## CdMnTeO6 (P-31c)
r²SCAN+U shifted to the HSE06 gap results
ordinary index n_o at 589 nm (E ⊥ c): 2.26
refractive index n in the crystallographic c direction at λ = 589 nm: 2.07

## La6Gd2O11 (P63/mmc)
DFT-r2SCAN results
maximum local moment m_max: 6.90 Bohr magnetons
spontaneous magnetization: 0.00 T
lowest energy among non-FM spin configurations, referenced to FM: -36 meV per magnetic atom